## Gd2MoO6 (C2/c)
HSE06 results
remark: without scattering by spins
lattice thermal conductivity along a at 300 K by the Boltzmann equation in HSE06: 2.07 W/(m K)
lattice thermal conductivity along b at 300 K by the Boltzmann equation in HSE06: 1.99 W/(m K)
lattice thermal conductivity along c at 300 K by the Boltzmann equation in HSE06: 2.64 W/(m K)
mean lattice thermal conductivity with one isotope of each element at 300 K by the Boltzmann equation in HSE06: 2.25 W/(m K)
lattice thermal conductivity in its best direction at 300 K by the Boltzmann equation in HSE06: 2.67 W/(m K)

## Rb4Ni3F10 (I4/mmm)
HSE06 results
remark: without scattering by spins
lattice thermal conductivity along a at 300 K by the Boltzmann equation in HSE06: 3.04 W/(m K)
lattice thermal conductivity along b at 300 K by the Boltzmann equation in HSE06: 3.04 W/(m K)
lattice thermal conductivity along c at 300 K by the Boltzmann equation in HSE06: 1.43 W/(m K)
mean lattice thermal conductivity with one isotope of each element at 300 K by the Boltzmann equation in HSE06: 2.51 W/(m K)
lattice thermal conductivity in its best direction at 300 K by the Boltzmann equation in HSE06: 3.04 W/(m K)

## Cd<sub>2</sub>GeP<sub>4</sub>Si (I-4)
HSE06 results
lattice thermal conductivity along a at 300 K by the Boltzmann equation in HSE06: 14.51 W/(m K)
lattice thermal conductivity along b at 300 K by the Boltzmann equation in HSE06: 14.51 W/(m K)
lattice thermal conductivity along c at 300 K by the Boltzmann equation in HSE06: 13.52 W/(m K)
free path beyond which half of the heat is carried at 300 K by the Boltzmann equation in HSE06: 539.5 nm
mean lattice thermal conductivity with one isotope of each element at 300 K by the Boltzmann equation in HSE06: 14.52 W/(m K)
share of the heat-carrying phonons' scattering that is by four-phonon collisions at 300 K by the Boltzmann equation in HSE06: 9.0 %

## Mg3V2O8 (R-3m)
HSE06 results
lattice thermal conductivity along a at 300 K by the Boltzmann equation in HSE06: 6.52 W/(m K)
lattice thermal conductivity along b at 300 K by the Boltzmann equation in HSE06: 6.52 W/(m K)
lattice thermal conductivity along c at 300 K by the Boltzmann equation in HSE06: 8.38 W/(m K)
free path beyond which half of the heat is carried at 300 K by the Boltzmann equation in HSE06: 25.5 nm
mean lattice thermal conductivity with one isotope of each element at 300 K by the Boltzmann equation in HSE06: 7.19 W/(m K)
share of the heat-carrying phonons' scattering that is by four-phonon collisions at 300 K by the Boltzmann equation in HSE06: 5.6 %